At the r2SCAN level, RhCa₂As₂ [#12] shows an energy above hull of 85 meV/atom, a cohesive energy of 4.13 eV/atom, a states at Fermi level of 0.39 per eV per atom, an unenhanced Sommerfeld coefficient of 4.60 mJ/(mol K²) and a density of 5.13 g/cm³. At the r2SCAN level, HfGd₂O₅ [#63] shows a vibrational entropy (50 K) of 14.4 J/(mol K), a vibrational entropy (100 K) of 50.4 J/(mol K), a vibrational entropy (200 K) of 122.4 J/(mol K), a vibrational entropy (298 K) of 180.8 J/(mol K), a vibrational entropy (600 K) of 304.8 J/(mol K) and a vibrational entropy (1000 K) of 402.4 J/(mol K). According to r2SCAN+rVV10, Na₂Rb₃As₄ [#12] has an energy above hull of 0.0 meV/atom, a cohesive energy of 2.46 eV/atom, a states at Fermi level of 0.15 per eV per atom, an unenhanced Sommerfeld coefficient of 3.15 mJ/(mol K²) and a density of 3.54 g/cm³. At the PBEsol+DMFT level, Pd₃Nb [#194] shows an electronic heat capacity coefficient γ of 6.240 mJ/(mol K²). According to r2SCAN, Ni₃In with platinum occupying 7 out of 18 nickel sites has a volume change on forming from the elements of -10.3 %, a heat of formation of -0.243 eV/atom and an energy above competing phases of 0.076 eV/atom. According to r2SCAN, ZrIrSi [Pnma] has an energy above hull of 0.0 meV/atom, a cohesive energy of 7.03 eV/atom, a states at Fermi level of 0.56 per eV per atom, an unenhanced Sommerfeld coefficient of 3.99 mJ/(mol K²), a density of 10.75 g/cm³ and a formation energy with spin-orbit coupling of -1.195 eV/atom. According to r2SCAN, BiMg₁₄Sb [#187] has an energy above hull of 80 meV/atom, a cohesive energy of 1.85 eV/atom, a states at Fermi level of 0.33 per eV per atom, an unenhanced Sommerfeld coefficient of 12.6 mJ/(mol K²), a density of 3.03 g/cm³ and a formation energy with spin-orbit coupling of -0.045 eV/atom. At the PBEsol+DMFT level, MoHf₃CN₃ [#221] shows an electronic heat capacity coefficient γ of 21.120 mJ/(mol K²).